Computed values

K2NiF4-type Ca2SiO4
functional: HSE06
calculated bandgap energy: 6.13 eV